DFT-r2SCAN run on hexagonal Al4Zr9O3 (P6_3/mmc, #194) finished: interband part of Im ε(ω) at a photon energy of 3 eV = 17, interband part of Im ε(ω) at a photon energy of 5 eV = 9.2
r²SCAN+rVV10 run on triclinic C16H12BrClO2S (P-1, #2) finished: E_hull = 243 meV per atom, cohesive energy of the solid = 5.03 eV per atom, density = 1.74 g/cm^3
DFT-HSE06 run on 4H-SiC, O–P defect pair (O_C–P_Si) finished: total magnetisation (charge state +3) = 0 μB, total magnetisation (charge state +2) = 1 μB, total magnetisation (charge state +1) = 0 μB
DFT-r2SCAN run on filled skutterudite Os4PrSb12 finished: reflectance at 450 nm = 52 %, reflectance at 550 nm = 47 %, reflectance at 633 nm = 46 %, reflectance at 650 nm = 47 %
DFT-PBEsol run on Ba3Au2Sn3 (Cmcm) finished: shear elastic modulus = 21 GPa, Young's modulus E = 54 GPa
DFT-r2SCAN run on monoclinic VMn2Tl2Se4 (C2/m, #12) finished: E_hull = 16 meV per atom, cohesive energy of the solid = 3.62 eV per atom, density = 6.70 g/cm^3, heat of formation with spin-orbit effects included = -0.768 eV per atom
DFT-r2SCAN run on pseudocubic Si3P4 (P-43m) finished: maximum longitudinal piezoelectric stress coefficient = 0.12 C/m², maximum longitudinal piezoelectric strain constant = 0.8 pC/N, maximum shear piezoelectric response d_shear = 1.3 pC/N, unsigned hydrostatic piezo coefficient dh = 0.0 pC/N, maximum longitudinal g coefficient = 6.7 mV m/N, largest squared thickness coupling factor = 0.1 %
DFT-r2SCAN run on trigonal Ga2AlAg3S6 (P31c, #159) finished: computed band gap = 1.50 eV
r²SCAN and r²SCAN+rVV10 run on trigonal Ca(SCN)2·4H2O (P3_221, #154) (remark: signs depend on the cell's orientation) finished: lattice-mediated part of the Pockels coefficient r11 = -0.45 pm/V, lattice-mediated part of the Pockels coefficient r41 = -0.57 pm/V
DFT-HSE06 run on orthorhombic SnZnBaS4 (Fdd2, #43), Sn antisite on the Zn site, Wyck. 16b, frac. coords. 0.11 0.12 0.75 (remark: further charges may be stable) finished: trap level Et − Ev (+1/+2) = 1.61 eV, trap depth Ec − Et (+1/+2) = 1.81 eV, trap level Et − Ev (0/+1) = 1.62 eV, trap depth Ec − Et (0/+1) = 1.80 eV
DFT-r2SCAN run on orthorhombic AuBa (Pnma, #62) finished: Vzz(Ba) = 5.78 ×10²¹ V/m², barium electric field gradient (EFG) asymmetry parameter = 0.92, Ba quadrupolar coupling constant CQ (absolute value) = 33.0 MHz, position of the highest-frequency peak in the barium NQR spectrum = 18.7 MHz
r²SCAN with HSE06 band edges run on monoclinic SnHf3O8 (P2, #3), vacant Sn site, at the allowed chemical potentials that minimize its formation energy finished: formation energy for EF in the middle of the band gap = 4.28 eV
the study of adsorption in BEEF-vdW (on RPBE's structures) run on rhombohedral ZrCl (R-3m, #166), (0001) surface, slab: large finished: σ(E_ads) of OOH from the BEEF-vdW ensemble = 0.28 eV
r²SCAN+rVV10 run on triclinic C18H18BNO (P-1, #2) finished: splitting of the top two valence bands = 0.04 eV
DFT-PBEsol run on triclinic Al2MgSi10O24 (P1, #1) finished: formation energy per atom = -2.81 eV per atom
PBE0 run on α-quartz SiO2, Mg–Na defect pair (Mg_Si–Na_i) (remark: the host may rearrange around Mg_Si–Na_i(+1); the host may rearrange around Mg_Si(0)) finished: E_bind ((Mg_Si–Na_i)^{•} from Mg_Si^{×} + Na_i^{•}, energy cost of separating the pair) = 1.24 eV